First-principles data

Compound	Symmetry	System	Theory	Remark	Result	measured
Sr₃Mg₄Ag₄	No. 71	-	DFT-r2SCAN	-	real part of the dielectric constant at a wavelength of 633 nm -12; imaginary dielectric function ε2(633 nm) 8.1	-
AgTaF₆	No. 148	-	DFT-r2SCAN	-	average partial charge on silver by Bader partitioning 0.87 e; average partial charge on tantalum by Bader partitioning 3.29 e; average partial charge on fluorine by Bader partitioning -0.69 e	-
LiMg₂FeO₄	No. 31	-	r²SCAN+U+rVV10	-	e33,max 1.57 C/m2; maximum longitudinal piezoelectric coefficient d33 30.6 pC/N; largest shear component of the piezoelectric tensor dij 34.2 pC/N; hydrostatic piezoelectric charge coefficient 6.9 pC/N; lowest eigenvalue of the piezoelectric strain tensor d_3jk (field along polar axis 3) -12.3 pC/N; highest e31,f of a substrate-clamped film 1.68 C/m2	-
Se₅S₃	No. 1	under 8 GPa	r²SCAN+D3(BJ)	-	lowest zone-center optical phonon frequency (negative if imaginary) 44.59 cm⁻¹	-
YNi₄Sn₆	No. 121	-	DFT-r2SCAN	-	reflectance trough wavelength 400 nm; reflectance at the dip 50 %	-
P63/mmc Lu(0001) on P63mc AlN(0001)A	-	-	r²SCAN+rVV10	this method failed a lab check: work of separation	work of separation W_sep 3.67 J/m^2	-
Ni₃Sn₄(100)/B₆As(011̄2)	-	-	r²SCAN+rVV10	-	shortest interatomic distance across the interface 2.13 Å	-
Zr₄Ga₂S	No. 12	-	DFT-r2SCAN	metallic, and in good metals electrons carry most of the heat	carrier thermal conductivity at 300 K according to the Wiedemann–Franz law 16 W/(m K); bulk/shear modulus ratio 2.15; P-wave velocity VP 5.53 km s⁻¹; shear sound velocity 2.97 km s⁻¹; average sound speed v_avg 3.31 km s⁻¹; θD 366 K; minimum lattice contribution to the thermal conductivity 0.88 W/(m K)	-
Cu₂AgAu₂Zn₂	No. 12	-	DFT-r2SCAN	-	bulk modulus 130 GPa	-
C₁₇H₁₄ClCuN₅O₂	No. 2	-	r²SCAN+rVV10	-	average volume per atom 10.0 Å³/atom	-
Sc2Fe3Si	P63/mmc	(0001) surface	DFT-PBEsol	-	electron work function 3.26 eV	-
Ga₄CO₄	No. 36	-	DFT-r2SCAN	-	effective mass of electrons 0.30 m₀	-
SnNi2Se3	P-3m1	-	DFT-r2SCAN	-	enthalpy of formation -0.33 eV atom⁻¹	-
Mg(0001)/MoN(112̄0)	-	-	r²SCAN+rVV10	-	work of separation W_sep 2.25 J/m^2; shortest interatomic distance across the interface 2.12 Å; junction contact potential -0.250 eV	-
Zr₅Ru₄In	No. 123	-	DFT-r2SCAN	-	average volume per atom 18.3 Å³/atom	-
BaAl₄O₇	No. 62	-	DFT-r2SCAN	-	energy above hull (E_hull) 40 meV/atom; cohesive energy (E_coh) 6.31 eV atom⁻¹; ρ_calc 3.66 g/cm3	-
beta-CdTeO₃	No. 62	-	DFT-PBEsol	-	enthalpy of formation -1.16 eV atom⁻¹	CdTeO3 (phase not stated): formation enthalpy = -645.6 kJ/mol (crystalline)
CrPt₄	No. 87	-	PBEsol+SOC	not the ground state	computed band gap 0.00 eV	-
Mn2ZnAs2	P-3m1	-	B3LYP	-	computed Eg (direct) 1.57 eV	-
K₃P₆N₁₁	No. 213	copper interstitial (Cuᵢ), μi fixed by the host's decomposition phases	r²SCAN with HSE06 band edges	-	defect formation enthalpy with the Fermi energy at midgap 2.21 eV	-
LaAgSnSe3	P21/m	-	r²SCAN+rVV10	-	elastic constant C11 63.4 GPa; elastic constant C12 36.0 GPa; elastic constant C13 26.4 GPa; elastic constant C22 100 GPa; elastic constant C23 26.2 GPa; elastic constant C33 84.9 GPa	-
PbSnO3/KNbO3 on KNbO3(001)	-	-	a dielectric-dependent hybrid with spin–orbit coupling	this method failed a lab check: barrier for electrons	conduction band lineup (KNbO₃ measured from PbSnO₃) -0.670 eV	-
Mg(NO₃)₂	No. 164	-	r²SCAN+rVV10 shifted to the HSE06 gap	-	long-wavelength limit of the optical refractive index n∞ 1.60; high-frequency dielectric constant 2.56; real part of the complex refractive index at 589 nm 1.62; Δn (long-wavelength limit) 0.343; birefringence at a wavelength of 589 nm 0.369; Vd 36	-
Bi on CdS(000-1)	-	-	DFT-r2SCAN	-	specific interfacial energy 0.52 J/m^2	-
chalcopyrite NaPN2	I-42d	-	DFT-r2SCAN	-	elastic constant C11 312 GPa; elastic constant C12 42.7 GPa; elastic constant C13 106 GPa; elastic constant C33 175 GPa; elastic constant C44 125 GPa; elastic constant C66 71.5 GPa	-
Mg2Zn2Al3	C2/m	-	DFT-r2SCAN	-	absorption cross section per unit volume of a small sphere in water from 400 to 700 nm 6.0 μm²/μm³; absorption cross section per unit volume of a small sphere in water from 700 to 1350 nm 2.2 μm²/μm³	-
SrCd₃In₆O₁₂Te	No. 160	-	DFT-PBEsol	doubtful	average ε∞ 4.641; n_avg (long-wavelength limit, mean over directions) 2.154	-
CsTmS₂	No. 166	nitrogen on the sulfur site (NS), defect formation energy minimized over growth conditions	r²SCAN+rVV10 with HSE06 band edges	-	formation energy at the VBM for charge state +3 1.54 eV; formation energy at the VBM for charge state +2 1.00 eV; formation energy at the VBM for charge state 0 2.56 eV; formation energy at the VBM for charge state -1 3.41 eV	-
BaPdAgGe₂	No. 119	-	DFT-r2SCAN	-	energy width ΔE of the hyperbolic window 0.00 eV; mean imaginary dielectric constant ε₂ due to interband transitions at wavelengths of 800 to 2500 nm 17	-
NaLaSe₂	No. 166	-	r²SCAN+rVV10	-	computed Eg (direct) 2.97 eV	-
Ba₄RhSbO₈	No. 65	-	r²SCAN with spin–orbit coupling	The undoped crystal's own electrons and holes change the coefficient by 10 μV/K or more up to 10¹⁹ per cm³ at 600 K and up to 10²⁰ at 900 K, and the second set's often at heavier doping and lower temperature too. Those values, of which some even have their sign reversed, hang on the gap, and on giving electrons and holes the same relaxation time. r2SCAN usually makes a gap too narrow. HSE06 gives these bands a gap of 1.84 eV	ni at 300 K 8.1e+15 cm⁻³; ni at 600 K 2.8e+18 cm⁻³; ni at 900 K 2.6e+19 cm⁻³	-
BiRhO₃	No. 62	-	DFT-HSE06	-	enthalpy of formation -0.97 eV atom⁻¹	-